First-principles data

Within r2SCAN meta-GGA, WNb₂TiN₄ (Pmm2) is found to have a cell volume of 81.46 Å³ and a number of formula units Z of 1. Within DFT (PBEsol), BaCO₃ (R32) is found to have a cell volume (hexagonal axes) of 252.2 Å³ and a number of formula units Z of 3. AgFe₃Ti₈ (P4/mmm) was studied in HSE12s, where its cell volume (Z = 1) equals 178.8 Å³. GaCuTeS (Cc) was studied in r2SCAN meta-GGA, where its cell volume equals 361.8 Å³ and its number of formula units Z equals 4. AlBN2 (P3m1) was studied in DFT-LDA, where its cell volume equals 31.87 Å³ and its number of atoms in the cell equals 4. orthorhombic Ca2Si (Pnma) was studied in DFT (PBEsol), where its cell volume equals 318.9 Å³ and its number of atoms in the cell equals 12. Within rev-vdW-DF2, ZnAuRuZr (Pmmm) is found to have a cell volume (4 atoms) of 65.34 Å³. Within r2SCAN meta-GGA, Ti4TcSi3 (I4/mcm) is found to have a cell volume (Z = 4) of 474.2 Å³ and a volume per atom of 14.82 Å³. Ga₁₂AuPtSr₂ (I4/mmm) was studied in r²SCAN+SOC, where its cell volume equals 629.9 Å³ and its number of formula units Z equals 2. Within r2SCAN meta-GGA, cubic Laves phase Ir₂Sc is found to have a cell volume (24 atoms) of 398.4 Å³. Within r2SCAN meta-GGA, Al₃BC₃ (P6₃/mmc) is found to have a cell volume of 158.5 Å³ and a number of atoms in the cell of 14. TaCuO₃ (P1̄) was studied in r2SCAN meta-GGA, where its cell volume equals 150.1 Å³, its number of atoms in the cell equals 10 and its volume per atom equals 15.01 Å³. ordered Ge₁.₅Si₁.₅N₄ (Imm2) was studied in DFT-LDA, where its cell volume equals 252.8 Å³, its number of atoms in the cell equals 28 and its volume per atom equals 9.027 Å³. Ga2AlSb3 (I-4m2) was studied in r2SCAN meta-GGA, where its cell volume (12 atoms) equals 348.7 Å³. In₂Pt₂Ba (I4/mmm) was studied in r²SCAN+rVV10, where its cell volume (Z = 2) equals 238.7 Å³ and its volume per atom equals 23.87 Å³. PtPdMn (Pmmm) was studied in r2SCAN meta-GGA, where its cell volume equals 355.7 Å³ and its number of atoms in the cell equals 24.